Computed values

| crystal | symmetry | case | functional | remark | result |
|---|---|---|---|---|---|
| orthorhombic Sr2OIF | Cmme, #67 | - | r²SCAN+rVV10 | - | energy above the convex hull 13 meV atom⁻¹; cohesive energy (E_coh) 4.92 eV per atom; theoretical density 4.62 g/cm³; ΔHf (incl. SOC) -3.104 eV per atom |
| LaFeGe3 | I4mm | - | DFT (r2SCAN) | - | magnetisation μ0M 0.14 T; DOS spin polarization at EF 6 % |
| cubic PtIn6Si2O9 | Fm-3m, #225 | - | DFT (r2SCAN) | - | electron effective mass m* 0.40 m₀ |
| tetragonal ordered In0.5Al0.5Sb | P-4m2, #115 | Sb_Al, growth conditions most conducive to defect formation | r²SCAN+rVV10 with HSE06 band edges | - | formation energy ΔEf with the Fermi level at the center of the bandgap 1.39 eV |
| tetragonal CuHg2AlSe4 | I-4, #82 | La_Hg, growth environment most conducive to this defect, lattice site 2c (0, 0.5, 0.25) | r²SCAN+rVV10 with HSE06 band edges | - | formation energy in the +1 charge state with the Fermi level at the valence band maximum 0.72 eV; formation energy in the 0 charge state with the Fermi level at the valence band maximum 1.59 eV |
| C11H11BrO2 | P-1 | - | r²SCAN+rVV10 | - | electron effective mass m* 11.00 m₀ |
| monoclinic RbAcSnS4 | P21/m, #11 | - | r²SCAN+rVV10 | - | first-order pressure coefficient of the electronic gap -65.7 meV/GPa; calculated dE_g/d ln V 1.46 eV; calculated volume deformation potential of the minimum direct band gap 0.69 eV; bulk modulus of elasticity 22.2 GPa |
| monoclinic Co3SiGe3 | Cm, #8 | - | hybrid DFT (HSE06) | doubtful: the cell and its end members may not have kept one structure | energy relative to the composition-weighted average of Co3Ge4 and Co3Si4 in their C2/m forms 2.927 meV atom⁻¹ |
| hexagonal TiAuIn | P63/mmc, #194 | - | DFT (r2SCAN) | - | number of 5p electrons per indium atom in filled states 2.5; DOS-weighted average of E − EF over occupied In 5p states -3.93 eV |
| tetragonal Fe2CrCSn | P4/mmm, #123 | - | rVV10 | doubtful | lowest zone-centre optic mode frequency (negative when imaginary) 133.8 cm⁻¹ |
| cubic MgSn3C | Pm-3m, #221 | - | DFT (r2SCAN) | - | 589 nm reflectivity 90.76 %; refractive index at 589 nm 0.804; k at 589 nm 5.617; refractive index at 193 nm 0.379; k at 193 nm 1.958 |
| Sr5Zr2Ti2NbN10 | P4 | wavelength: 1550, thickness: 10 | r²SCAN+rVV10 | - | lowest principal plasma energy 0.99 eV; intermediate-to-maximum principal plasma frequency ratio 1; spectral width of the transparent region above the lowest plasmon frequency 1.75 eV; 1550 nm reflectivity 50 %; localised surface plasmon Q factor (−ε1/ε2) for 1550 nm light 0.29; CIELAB lightness 52 |